- Nb12SnSb3 (space group Pmmm): r2SCAN meta-GGA formation energy -0.33 eV/atom
- PuAl₂ (space group Cmmm, no. 65): PET-OMat-S (machine-learned potential) (remark: doubtful: it relaxed to a cell whose proportions differ from the given one's by over 8%) formation energy -0.36 eV/atom [lab value: PuAl2 (Fd-3m): formation enthalpy = -140 kJ/mol]
- BaPbW₂O₈ (space group I-4m2, no. 119): N12 formation energy -2.21 eV/atom
- C4H6O3S2 (space group P21/c): r2SCAN+rVV10 formation energy -0.43 eV/atom